First-principles data

BaCa2Si3O9 in P-1, no. 2 by the Bethe-Salpeter equation for an X-ray absorption spectrum (on r2SCAN's bands) (remark: at one of O's 9 sites) -> BSE absorption cross-section at the first O K-edge peak 1.86 Mb